Calculated properties

Q: What does r2SCAN give for MAX-phase Ti2GaC (for T = 600 K)?
A: The median phonon mean free path for heat conduction is 19 nm, the median velocity of the phonons responsible for heat conduction is 4.0 km s⁻¹ and the median lifetime of the phonons responsible for heat conduction is 4.4 ps.

Q: What does r2SCAN give for R-niobium pentoxide (for T = 300 K)?
A: The median phonon mean free path for heat conduction is 22 nm, the median velocity of the phonons responsible for heat conduction is 3.3 km s⁻¹ and the median lifetime of the phonons responsible for heat conduction is 6.1 ps.

Task: estimate the r²SCAN+U result for MgNiF5 (P21/c) (at 300 K).
Answer: median phonon mean free path for heat conduction 22 nm, median velocity of the phonons responsible for heat conduction 3.0 km s⁻¹ and median lifetime of the phonons responsible for heat conduction 6.0 ps

Q: What does r²SCAN+U give for tetragonal V2WO6 (P4_2/mnm, No. 136) (for T = 600 K)?
A: The median phonon mean free path for heat conduction is 13 nm, the median velocity of the phonons responsible for heat conduction is 3.5 km s⁻¹ and the median lifetime of the phonons responsible for heat conduction is 3.3 ps.

Q: What does r²SCAN+rVV10 give for Zr2TeS3 (C2/m) (at 600 K)?
A: The median phonon mean free path for heat conduction is 27 nm, the median velocity of the phonons responsible for heat conduction is 2.6 km s⁻¹ and the median lifetime of the phonons responsible for heat conduction is 11 ps.

Q: What does r2SCAN give for tetragonal SnF4 (tin(IV) fluoride) (I4_1/a, No. 88) (for T = 600 K)?
A: The median phonon mean free path for heat conduction is 9.4 nm, the median velocity of the phonons responsible for heat conduction is 2.3 km s⁻¹ and the median lifetime of the phonons responsible for heat conduction is 3.7 ps.

Task: estimate the r2SCAN result for orthorhombic La2TeO6 (lanthanum orthotellurate) (P2_12_12_1, No. 19) (for T = 300 K).
Answer: median phonon mean free path for heat conduction 44 nm, median velocity of the phonons responsible for heat conduction 2.5 km s⁻¹ and median lifetime of the phonons responsible for heat conduction 15 ps

Task: estimate the r2SCAN result for alpha-Ta5Si3 (I4/mcm) (at 300 K).
Answer: median phonon mean free path for heat conduction 160 nm, median velocity of the phonons responsible for heat conduction 2.5 km s⁻¹ and median lifetime of the phonons responsible for heat conduction 81 ps

Q: What does r²SCAN+U give for ilmenite CoMnO3 (for T = 300 K)?
A: The median phonon mean free path for heat conduction is 66 nm, the median velocity of the phonons responsible for heat conduction is 3.9 km s⁻¹ and the median lifetime of the phonons responsible for heat conduction is 15 ps.

Task: estimate the r2SCAN result for orthorhombic Ba2(CO3)F2 (Pbcn, No. 60) (for T = 300 K).
Answer: median phonon mean free path for heat conduction 10 nm and median velocity of the phonons responsible for heat conduction 2.0 km s⁻¹

Q: What does r²SCAN+rVV10 give for orthorhombic Ba2InAlTe5 (Cmc2_1, No. 36) (for T = 300 K)?
A: The median phonon mean free path for heat conduction is 8.0 nm, the median velocity of the phonons responsible for heat conduction is 1.4 km s⁻¹ and the median lifetime of the phonons responsible for heat conduction is 6.2 ps.

Q: What does r²SCAN+rVV10 give for VTe (P4/nmm) (at 300 K)?
A: The median phonon mean free path for heat conduction is 44 nm, the median velocity of the phonons responsible for heat conduction is 1.7 km s⁻¹ and the median lifetime of the phonons responsible for heat conduction is 22 ps.

Task: estimate the r²SCAN+rVV10 result for AgP15 (P-1) (at 600 K).
Answer: median phonon mean free path for heat conduction 9.1 nm, median velocity of the phonons responsible for heat conduction 2.7 km s⁻¹ and median lifetime of the phonons responsible for heat conduction 2.9 ps

Q: What does r²SCAN+rVV10 give for monoclinic Ba2Bi2O2Se3 (C2/m, No. 12) (for T = 300 K)?
A: The median phonon mean free path for heat conduction is 11 nm, the median velocity of the phonons responsible for heat conduction is 1.6 km s⁻¹ and the median lifetime of the phonons responsible for heat conduction is 7.7 ps.

Task: estimate the r²SCAN+U result for trigonal MnGeTeO6 (P-31c, No. 163) (for T = 600 K).
Answer: median phonon mean free path for heat conduction 18 nm, median velocity of the phonons responsible for heat conduction 3.4 km s⁻¹ and median lifetime of the phonons responsible for heat conduction 4.8 ps

Q: What does r²SCAN+rVV10 give for triclinic Pd(AsF6)2 (P-1, No. 2) (for T = 300 K)?
A: The median phonon mean free path for heat conduction is 9.0 nm, the median velocity of the phonons responsible for heat conduction is 1.8 km s⁻¹ and the median lifetime of the phonons responsible for heat conduction is 4.8 ps.

Q: What does r2SCAN give for hexagonal Dy3BeCrS7 (P6_3, No. 173) (for T = 600 K)?
A: The median phonon mean free path for heat conduction is 20 nm, the median velocity of the phonons responsible for heat conduction is 2.4 km s⁻¹ and the median lifetime of the phonons responsible for heat conduction is 6.2 ps.

Q: What does r²SCAN+U give for trigonal YCoTeO6 (P-31c, No. 163) (for T = 600 K)?
A: The median phonon mean free path for heat conduction is 22 nm, the median velocity of the phonons responsible for heat conduction is 3.4 km s⁻¹ and the median lifetime of the phonons responsible for heat conduction is 6.0 ps.

Q: What does r²SCAN+U give for K3Fe2O4 (Fdd2) (at 300 K)?
A: The median phonon mean free path for heat conduction is 7.1 nm, the median velocity of the phonons responsible for heat conduction is 2.5 km s⁻¹ and the median lifetime of the phonons responsible for heat conduction is 2.8 ps.

Q: What does r2SCAN give for beta-Ti2Se (for T = 600 K)?
A: The median phonon mean free path for heat conduction is 20 nm, the median velocity of the phonons responsible for heat conduction is 3.2 km s⁻¹ and the median lifetime of the phonons responsible for heat conduction is 5.9 ps.

Q: What does r²SCAN+U+rVV10 give for CdCl2-type cobalt chloride (for T = 300 K)?
A: The median phonon mean free path for heat conduction is 19 nm, the median velocity of the phonons responsible for heat conduction is 2.7 km s⁻¹ and the median lifetime of the phonons responsible for heat conduction is 5.6 ps.

Q: What does r2SCAN give for double perovskite Sr2HoRuO6 (for T = 600 K)?
A: The median phonon mean free path for heat conduction is 11 nm, the median velocity of the phonons responsible for heat conduction is 2.8 km s⁻¹ and the median lifetime of the phonons responsible for heat conduction is 3.7 ps.

Task: estimate the r2SCAN result for orthorhombic PtGeSe (Pca2_1, No. 29) (for T = 300 K).
Answer: median phonon mean free path for heat conduction 130 nm, median velocity of the phonons responsible for heat conduction 2.5 km s⁻¹ and median lifetime of the phonons responsible for heat conduction 45 ps

Q: What does r²SCAN+rVV10 give for trigonal Sr2CaSe3 (P-3m1, No. 164) (for T = 300 K)?
A: The median phonon mean free path for heat conduction is 31 nm, the median velocity of the phonons responsible for heat conduction is 2.1 km s⁻¹ and the median lifetime of the phonons responsible for heat conduction is 14 ps.

Q: What does r²SCAN+U give for rhombohedral MgNiF6 (R-3, No. 148) (for T = 300 K)?
A: The median phonon mean free path for heat conduction is 37 nm, the median velocity of the phonons responsible for heat conduction is 3.4 km s⁻¹ and the median lifetime of the phonons responsible for heat conduction is 10 ps.

Task: estimate the r2SCAN result for monoclinic Na2Cu2TeO6 (C2/m, No. 12) (for T = 300 K).
Answer: median phonon mean free path for heat conduction 32 nm, median velocity of the phonons responsible for heat conduction 3.1 km s⁻¹ and median lifetime of the phonons responsible for heat conduction 8.2 ps

Task: estimate the r2SCAN result for wulfenite (lead molybdate) (I4_1/a, No. 88) (for T = 300 K).
Answer: median phonon mean free path for heat conduction 4.3 nm, median velocity of the phonons responsible for heat conduction 1.7 km s⁻¹ and median lifetime of the phonons responsible for heat conduction 2.8 ps

Q: What does r2SCAN give for orthorhombic Ba4PtTi2O10 (Cmce, No. 64) (for T = 600 K)?
A: The median phonon mean free path for heat conduction is 4.8 nm, the median velocity of the phonons responsible for heat conduction is 2.4 km s⁻¹ and the median lifetime of the phonons responsible for heat conduction is 2.1 ps.

Task: estimate the r²SCAN+rVV10 result for molybdenum trioxide-II (for T = 600 K).
Answer: median phonon mean free path for heat conduction 5.6 nm, median velocity of the phonons responsible for heat conduction 3.4 km s⁻¹ and median lifetime of the phonons responsible for heat conduction 1.8 ps

Q: What does r²SCAN+rVV10 give for orthorhombic Ba3PtSe2 (Immm, No. 71) (for T = 600 K)?
A: The median phonon mean free path for heat conduction is 13 nm, the median velocity of the phonons responsible for heat conduction is 1.5 km s⁻¹ and the median lifetime of the phonons responsible for heat conduction is 8.2 ps.

Task: estimate the r²SCAN+U result for orthorhombic BaNiF4 (barium nickel fluoride) (Cmc2_1, No. 36) (for T = 300 K).
Answer: median phonon mean free path for heat conduction 24 nm, median velocity of the phonons responsible for heat conduction 2.4 km s⁻¹ and median lifetime of the phonons responsible for heat conduction 7.7 ps

Q: What does r²SCAN+U give for monoclinic Ca5VO6 (C2/m, No. 12) (for T = 300 K)?
A: The median phonon mean free path for heat conduction is 71 nm, the median velocity of the phonons responsible for heat conduction is 4.4 km s⁻¹ and the median lifetime of the phonons responsible for heat conduction is 14 ps.